Crystal & Symmetry & System & Theory & E_form of the lowest-energy stoichiometric antisite pair [eV] \\
\hline
Co₃Mn₄ & I4/mmm & elements: metals & r2SCAN & -0.78 \\